First-principles data

Formula; Symmetry; Functional; Orbital moments (spins along c, P) [μB]; Orbital moments (spins along a, Co) [μB]
Mg2Co2P; P4/mbm; r2SCAN + spin-orbit coupling; 0.006; 0.046